r²SCAN gives Sc4Mg3S8 in C2/m a unscreened plasma energy of free electrons of 3.27 eV, a least unscreened plasma energy over polarisations of 3.02 eV, a lowest plasmon of 1.42 eV, a width of clear window above plasmon of 0.09 eV, a sunlight absorbed by an opaque piece of 72 % and a daylight through a 10 nm film of 92 %.

r²SCAN predicts that RhNiSi in P4/nmm has a unscreened plasma energy of free electrons of 3.77 eV, a least unscreened plasma energy over polarisations of 3.65 eV, a lowest plasmon of 20.41 eV, a sunlight absorbed by an opaque piece of 49 %, a daylight through a 10 nm film of 28 % and a width of hyperbolic range of 0.00 eV.

r²SCAN predicts that IrRhY in Imma has a unscreened plasma energy of free electrons of 3.08 eV, a lowest plasmon of 10.22 eV, a plasmonic quality −ε1/ε2 at 633 nm of 0.39, a sunlight absorbed by an opaque piece of 33 %, a daylight through a 10 nm film of 16 % and a width of hyperbolic range of 0.00 eV.

r²SCAN predicts that Co4Zr3Mg in R-3m has a unscreened plasma energy of free electrons of 3.79 eV, a lowest plasmon of 15.46 eV, a sunlight absorbed by an opaque piece of 48 %, a daylight through a 10 nm film of 21 %, a width of hyperbolic range of 0.00 eV and a mean interband ε2 from 800 to 2500 nm of 18.

r²SCAN predicts that FeAl in P4/mmm has a unscreened plasma energy of free electrons of 4.71 eV, a least unscreened plasma energy over polarisations of 4.58 eV, a lowest plasmon of 19.16 eV, a sunlight absorbed by an opaque piece of 46 %, a daylight through a 10 nm film of 30 % and a width of hyperbolic range of 0.00 eV.

r²SCAN predicts that Y2TaNi9 in P4/mmm has a unscreened plasma energy of free electrons of 3.07 eV, a least unscreened plasma energy over polarisations of 2.96 eV, a lowest plasmon of 14.83 eV, a sunlight absorbed by an opaque piece of 42 %, a daylight through a 10 nm film of 12 % and a width of hyperbolic range of 0.00 eV.

r²SCAN predicts that Pd3RhZr8 in P4/mmm has a unscreened plasma energy of free electrons of 3.97 eV, a least unscreened plasma energy over polarisations of 3.00 eV, a lowest plasmon of 11.66 eV, a plasmonic quality −ε1/ε2 at 633 nm of 0.18, a sunlight absorbed by an opaque piece of 38 % and a daylight through a 10 nm film of 18 %.

r2SCAN+rVV10 predicts that Sr2Ag4SnSb3 in P-4m2 has a unscreened plasma energy of free electrons of 3.32 eV, a least unscreened plasma energy over polarisations of 1.53 eV, a lowest plasmon of 12.07 eV, a sunlight absorbed by an opaque piece of 49 %, a daylight through a 10 nm film of 36 % and a width of hyperbolic range of 0.35 eV.

r²SCAN gives Ir5Hf4Ca in P4/mmm a unscreened plasma energy of free electrons of 4.52 eV, a least unscreened plasma energy over polarisations of 3.55 eV, a lowest plasmon of 15.36 eV, a plasmonic quality −ε1/ε2 at 633 nm of 0.21, a sunlight absorbed by an opaque piece of 42 % and a daylight through a 10 nm film of 42 %.

r²SCAN predicts that Ag2SrBa in Amm2 has a unscreened plasma energy of free electrons of 3.71 eV, a least unscreened plasma energy over polarisations of 3.02 eV, a lowest plasmon of 7.67 eV, a plasmonic quality −ε1/ε2 at 633 nm of 0.60, a sunlight absorbed by an opaque piece of 40 % and a daylight through a 10 nm film of 45 %.

r²SCAN gives Pu2C3-type Yb2C3 a unscreened plasma energy of free electrons of 1.48 eV, a lowest plasmon of 3.14 eV, a width of clear window above plasmon of 0.16 eV, a plasmonic quality −ε1/ε2 at 633 nm of 0.30, a sunlight absorbed by an opaque piece of 48 % and a daylight through a 10 nm film of 42 %.

r²SCAN gives RhNi5Sc6 in Cmmm a unscreened plasma energy of free electrons of 5.82 eV, a least unscreened plasma energy over polarisations of 5.75 eV, a lowest plasmon of 13.19 eV, a plasmonic quality −ε1/ε2 at 633 nm of 0.23, a sunlight absorbed by an opaque piece of 40 % and a daylight through a 10 nm film of 50 %.